Formula	Space group	System	Method	Result	experimental value
Au3N	Pm-3m, #221	-	r²SCAN	static dielectric constant 13.0	-
B4Al2N5P	P3m1	-	PBE+D3(BJ)	computed band gap 0.00 eV	-
Heusler NbRu2Al	-	-	PBEsol	Poisson's ratio (Hill average) 0.285; longitudinal speed of sound in a polycrystal 6.705 km/s; transverse speed of sound in a polycrystal 3.679 km/s; elastic Debye temperature 502.5 K	-
TlScTe2	R-3m, #166	-	r²SCAN+rVV10	volume 31.2 Å³ per atom	-
GeF3	Fm-3m, #225	-	HSE06	computed least direct gap 5.94 eV; density 3.26 g/cm³; energy above competing phases 6 meV/atom	-
MnTiBr4	P-3m1, #164	u: 4.3, double counting: following, kelvin: 600	PBEsol+DMFT at 600 K with U = 4.3 eV, paramagnetic	paramagnet's gap by DMFT 1.1 eV; paramagnet's largest lasting local moment along one axis by DMFT 4.8 μB; largest instantaneous local moment along one axis by DMFT 4.85 μB	-
Tm2Zr2O5Te2	I4/mmm, #139	-	r²SCAN+rVV10	density 6.67 g/cm³; energy above competing phases 119 meV/atom	-
scheelite-type YbAsO4	-	-	r²SCAN	computed band gap 0.81 eV	-
K2SnO2	P212121, #19	-	r²SCAN+rVV10	density 3.59 g/cm³; energy above competing phases -11 meV/atom; cohesive energy 3.80 eV/atom	-
MgO	-	under uniaxial strain of +1.5% in the [110] direction, other dimensions fixed	GW (G0W0@PBE)	computed band gap 6.65 eV	unstrained MgO (rock-salt, Fm-3m): band gap = 7.8 eV (approximate)
Na3YCl6	R-3	-	r²SCAN+rVV10	computed band gap 5.85 eV	-
CuZn2GaS4	I-4, #82	-	HSE06	computed least direct gap 2.46 eV; density 4.19 g/cm³; energy above competing phases 5 meV/atom	-